First-principles data

crystal & space group & method & result \\
\hline
ZrAg & Pm-3m, #221 & MEAM (force field) & volume of the unit cell (2 atoms) 40.33 Å³ \\
RhCo$_{3}$ & P2$_{1}$/m, #11 & SevenNet-l3i5 (machine-learned potential) & unit cell volume 95.10 Å³; number of atoms in the cell 8 \\